Computed values

Q: What does DFT (r2SCAN) give for CuSc5Se4 [I4/m, No. 87]?
A: The G is 50.6 GPa, the Young's modulus is 126 GPa, the Poisson's ratio is 0.24, the volumetric mass density is 4.98 g/cm³, the bulk modulus B is 81.3 GPa and the elastic anisotropy (universal index) is 0.51.

Q: What does r2SCAN+U give for CrO6Sr2Zr [I4/m, No. 87]?
A: The G is 98.4 GPa, the Young's modulus is 248 GPa, the Poisson's ratio is 0.26, the volumetric mass density is 5.51 g/cm³, the bulk modulus B is 173 GPa and the elastic anisotropy (universal index) is 0.11.

Task: estimate the r2SCAN+rVV10 result for Cu3OZr3 [Fd-3m, No. 227].
Answer: G 70 GPa and Young's modulus 184 GPa

Q: What does DFT (r2SCAN) give for YFeAl [Amm2]?
A: The G is 55.3 GPa, the Young's modulus is 135 GPa, the Poisson's ratio is 0.22, the volumetric mass density is 5.12 g/cm³, the bulk modulus B is 82.0 GPa and the elastic anisotropy (universal index) is 0.05.

Q: What does DFT (r2SCAN) give for CuSnY2 [Amm2, No. 38]?
A: The G is 41.8 GPa, the Young's modulus is 105 GPa, the Poisson's ratio is 0.25, the volumetric mass density is 5.96 g/cm³, the bulk modulus B is 70.1 GPa and the elastic anisotropy (universal index) is 0.45.

Task: estimate the DFT (r2SCAN) result for ordered IrSn0.5Ge0.5 [Pmmn, No. 59].
Answer: G 63 GPa and Young's modulus 169 GPa

Task: estimate the r2SCAN+rVV10 result for TiNbS4 [C2/m].
Answer: G 33.4 GPa, Young's modulus 80.6 GPa, Poisson's ratio 0.21, volumetric mass density 3.85 g/cm³, bulk modulus B 36.6 GPa and elastic anisotropy (universal index) 3.9

Task: estimate the DFT (r2SCAN) result for Fe5Pt [Cmmm].
Answer: G 69.8 GPa, Young's modulus 187 GPa, Poisson's ratio 0.34, volumetric mass density 10.4 g/cm³, bulk modulus B 191 GPa and elastic anisotropy (universal index) 1.4

Q: What does r2SCAN+U give for Ca3Ni2O6 [I4/mmm, No. 139]?
A: The G is 63.2 GPa, the Young's modulus is 163 GPa, the Poisson's ratio is 0.29, the volumetric mass density is 4.29 g/cm³, the bulk modulus B is 131 GPa and the elastic anisotropy (universal index) is 0.19.

Task: estimate the r2SCAN+D4 result for Bi2La3PtSb [R3m, No. 160].
Answer: G 31 GPa and Young's modulus 80 GPa

Task: estimate the DFT (r2SCAN) result for Sr8Y [I4/mmm, No. 139].
Answer: G 6.3 GPa, Young's modulus 16.3 GPa, Poisson's ratio 0.30, volumetric mass density 2.75 g/cm³, bulk modulus B 13.5 GPa and elastic anisotropy (universal index) 9.1

Task: estimate the DFT (r2SCAN) result for Ru6ThY2 [R-3m, No. 166].
Answer: G 29 GPa and Young's modulus 81 GPa

Q: What does DFT (r2SCAN) give for Nb2Se [P4/nmm, No. 129]?
A: The G is 38 GPa and the Young's modulus is 94 GPa.

Task: estimate the DFT (r2SCAN) result for GeRu4V3 [R-3m, No. 166].
Answer: G 110 GPa, Young's modulus 289 GPa, Poisson's ratio 0.31, volumetric mass density 9.79 g/cm³, bulk modulus B 250 GPa and elastic anisotropy (universal index) 0.08

Task: estimate the r2SCAN+rVV10 result for half-Heusler MgCuSb [F-43m].
Answer: G 45 GPa and Young's modulus 113 GPa

Task: estimate the DFT (r2SCAN) result for O4ScY [Cm, No. 8].
Answer: G 75 GPa and Young's modulus 196 GPa